Computed values

Mo1 Nb1 O5 in Amm2 / DFT (PBEsol) (remark: another spin order may be lower) / total magnetic moment per formula unit 0.57 μB
Cl3 Hg1 Rb1 in P63/mmc / r2SCAN+rVV10 / total magnetic moment per formula unit 0.00 μB
Al1 Ba2 N3 Ni1 in P21/c / r2SCAN+rVV10 / total magnetic moment per formula unit 0.00 μB
La8Ti8Sb7PO48 in P312 / HSEsol / total magnetic moment per formula unit 0.00 μB
Al2 As4 Ga1 Li1 Sn1 in P3m1 / r2SCAN meta-GGA / total magnetic moment per formula unit 0.00 μB
Mn6 Na5 O36 Pd12 in Cm / r2SCAN+U (remark: the magnetic order is undecided) / total magnetic moment per formula unit 1.00 μB
Ir1 O3 Sr1 in Cmcm / r2SCAN meta-GGA / total magnetic moment per formula unit 0.00 μB
NdPO4 in P21/c / r2SCAN meta-GGA (remark: 4f moments left out) / total magnetic moment per formula unit 0.00 μB
At1 Au1 S2 in C2/m / r2SCAN+D4 / total magnetic moment per formula unit 0.00 μB
Cl3 O2 Rb8 in C2/m / r2SCAN+rVV10 / total magnetic moment per formula unit 0.93 μB
Eu1 P2 Pd2 in I4/mmm / r2SCAN meta-GGA / total magnetic moment per formula unit 0.00 μB
ThMnAl in Imma / r2SCAN meta-GGA / total magnetic moment per formula unit 0.00 μB